First-principles data

Compound	Space group	Theory	E$_{form}$ [eV/atom]	observed
cubic NaClO$_{3}$	-	r2SCAN+D3	-0.78	formation enthalpy -365.8 kJ/mol (298 K)
Ga3 Ir3 Li1 Mg2 Ni3	Imm2	PBEsol	-0.37	-